DFT results

MoMn3B4 in Pm; r2SCAN; volume of the conventional unit cell (Z = 1) 72.80 Å³
Fe3NiP2 in Pmm2; r2SCAN; cell volume V 198.9 Å³; number of formula units Z 3
Co2(AsO4)Cl in P21/m; PBE; volume of the unit cell 228.0 Å³; number of formula units Z 2
AlCrVO7 in P-1; r2SCAN; volume of the conventional unit cell 254.4 Å³; number of formula units Z 2
Fe3Co3Mn2 in Fmmm; PBEsol (remark: doubtful); unit cell volume (32 atoms) 332.6 Å³
Cu3Co in Fm-3m; EAM (force field) (remark: not the ground state); cell volume 195.3 Å³; number of atoms in the cell 16
2H-SnS2 in P-3m1; rev-vdW-DF2; volume of the unit cell 69.24 Å³; number of formula units Z 1
GePb3C3Sn in Pm; MACE-MPA-0 (machine-learned potential); volume of the unit cell (8 atoms) 169.3 Å³
Co5Pd3 in P3m1; MEAM (force field); unit cell volume (8 atoms) 100.8 Å³
Fr2CsBiH2F4 in I4/mmm; r2SCAN; cell volume 517.2 Å³; number of formula units Z 2; volume per atom 25.86 Å³
GaAl2P2As in P3m1; PET-OMat-S (machine-learned potential); unit-cell volume (6 atoms) 130.5 Å³
NdP3O9 in C2221; HSE06; unit cell volume 708.2 Å³; number of atoms in the cell 52